Calculations on tellurium-I (T/K = 600) with r2SCAN+rVV10 yield a median heat-carrier speed in the least thermally conductive direction of 1.0 km/s and a τ_median of heat carriers along the axis of smallest κ of 5.3 ps.
With B3LYP, we obtain for monoclinic CdAg2SiTeS3 in #8 a volume of 25.9 Å^3/atom.